Computed values

We ran r2SCAN+U on KPb2NpBr8 (space group P2/m) and found that its occupation n_5f per Np atom is 4.2, its mean energy of the filled neptunium 5f states measured from the valence band edge is -0.38 eV, its occupation n_4p per Br atom is 5.4 and its mean energy of the filled bromine 4p states measured from the valence band edge is -2.26 eV. When Ag₃F₆I₂Ta (space group C2/m) is calculated with DFT-r2SCAN, the occupation n_4d per Ag atom is 9.9, the mean energy of the filled silver 4d states measured from the valence band edge is -2.37 eV, the occupation n_5d per Ta atom is 2.0, the mean energy of the filled tantalum 5d states measured from the valence band edge is -6.28 eV, the occupation n_5p per I atom is 5.3 and the mean energy of the filled iodine 5p states measured from the valence band edge is -2.14 eV. We ran DFT-r2SCAN on EuGaO₆Te (space group P312) and found that its occupation n_4p per Ga atom is 0.7, its mean energy of the filled gallium 4p states measured from the valence band edge is -3.61 eV, its occupation n_5s per Te atom is 0.7, its mean energy of the filled tellurium 5s states measured from the valence band edge is -9.10 eV, its occupation n_5p per Te atom is 1.2 and its mean energy of the filled tellurium 5p states measured from the valence band edge is -5.14 eV. When CrV3Se8 (space group R-3m) is calculated with r2SCAN+rVV10, the occupation n_3d per Cr atom is 4.9, the centre of gravity of the occupied Cr 3d states with respect to the Fermi energy is -2.09 eV, the occupation n_3d per V atom is 3.8, the centre of gravity of the occupied V 3d states with respect to the Fermi energy is -2.27 eV, the occupation n_4p per Se atom is 4.4 and the centre of gravity of the occupied Se 4p states with respect to the Fermi energy is -2.97 eV. When O₉P₂Te₂ (space group Cc) is calculated with DFT-r2SCAN, the occupation n_2p per O atom is 4.9 and the mean energy of the filled oxygen 2p states measured from the valence band edge is -3.17 eV. We ran r2SCAN+rVV10 on Cl₂Cs₂F₂Pd (space group Cmmm) and found that its occupation n_5p per Cs atom is 6.0, its mean energy of the filled cesium 5p states measured from the valence band edge is -6.72 eV, its occupation n_4d per Pd atom is 8.6, its mean energy of the filled palladium 4d states measured from the valence band edge is -1.40 eV, its occupation n_3p per Cl atom is 5.5 and its mean energy of the filled chlorine 3p states measured from the valence band edge is -2.06 eV. We ran DFT-r2SCAN on Mg3Pt3Ga2 (space group P63/mcm) and found that its occupation n_5d per Pt atom is 9.3, its centre of gravity of the occupied Pt 5d states with respect to the Fermi energy is -3.46 eV, its occupation n_4s per Ga atom is 1.2, its centre of gravity of the occupied Ga 4s states with respect to the Fermi energy is -7.29 eV, its occupation n_4p per Ga atom is 2.5 and its centre of gravity of the occupied Ga 4p states with respect to the Fermi energy is -4.44 eV. When FeMn₃O₈ (space group R3̄m) is calculated with r2SCAN+U+rVV10, the occupation n_3d per Mn atom is 4.8, the mean energy of the filled manganese 3d states measured from the valence band edge is -4.06 eV, the occupation n_3d per Fe atom is 5.8, the mean energy of the filled iron 3d states measured from the valence band edge is -3.96 eV, the occupation n_2p per O atom is 4.8 and the mean energy of the filled oxygen 2p states measured from the valence band edge is -3.11 eV.